Simulation summary

With DFT (r2SCAN), we obtain for Mo4FeCo3Si4 in #6 an enthalpy of formation of -0.40 eV atom⁻¹.
Measurements on unstrained BeH2 (phase not stated) find a refractive index of 1.648 (at 589 nm). With G0W0+BSE, we obtain for BeH2 in I-42d (-1.2% uniaxial strain along [100]) an E_b (lowest direct exciton) of 0.866 eV, a lowest bright exciton energy of 8.003 eV and a real part of the complex refractive index at 589 nm with excitonic effects of 1.798.
With DFT (r2SCAN), we obtain for Mg2Cu3Ge in R-3m an Im ε_inter at ħω = 0.5 eV of 27, an Im ε_inter at ħω = 0.75 eV of 41, an Im ε_inter at ħω = 1 eV of 55, an Im ε_inter at ħω = 1.25 eV of 55, an Im ε_inter at ħω = 1.5 eV of 35 and an Im ε_inter at ħω = 2 eV of 19.
With r²SCAN+U+rVV10, we obtain for CaMnCl6 in #5 a calculated energy band gap of an isolated layer of 1.63 eV.
With r²SCAN+rVV10, we obtain for Tl3Cr2PaSe6 in #12 a density of states at the Fermi level of 0.48 per eV per atom.
With r²SCAN+rVV10, we obtain for NaPbErCl6 in #163 (remark: 4f levels left out) an energy above the ground-state hull of 21 meV per atom, a density of 4.05 g/cm3 and a DFT+SOC formation energy of -2.114 eV atom⁻¹.
With DFT (r2SCAN), we obtain for SrY2O4 in Pnma (at 600 K) a median mean free path (MFP) of heat-conducting phonons of 8.5 nm, a κ-weighted median phonon speed of 3.1 km s⁻¹ and a median relaxation time τ of the heat carriers of 2.6 ps.
Calculations on InSe in #59 with r²SCAN+rVV10 yield an average self-force constant of In of 88 N/m and an average self-force constant of Se of 99 N/m.